Calculated properties

In experiments on NiCr2O4 (Fd-3m), the density is 5.27 g/cm³ (spinel). Calculations on NiCr2O4 (Fd-3m) with DFT (r2SCAN) yield a ρ_calc of 5.25 g/cm³, an energy above the convex hull of competing phases of 29 meV atom⁻¹ and an E_coh of 5.33 eV/atom. In the lab, RuAs2 (Pnnm) shows a density of 8.25 g/cm³ (anduoite (marcasite type)). With DFT (r2SCAN), we obtain for marcasite-type RuAs2 (Pnnm) a ρ_calc of 8.24 g/cm³, an energy above the convex hull of competing phases of -139 meV atom⁻¹ and an E_coh of 4.46 eV/atom. Calculations on ordered K₀.₅Na₀.₅H (R3̄m, No. 166) with DFT (r2SCAN) yield a ρ_calc of 1.49 g/cm³, an energy above the convex hull of competing phases of 37 meV atom⁻¹ and an E_coh of 1.91 eV/atom. Calculations on RuRhAs₂ (Pmn2₁, No. 31) with DFT (r2SCAN) yield a ρ_calc of 9.53 g/cm³, an energy above the convex hull of competing phases of -1 meV atom⁻¹, an E_coh of 4.82 eV/atom and a DOS at the Fermi level of 0.23 per eV per atom.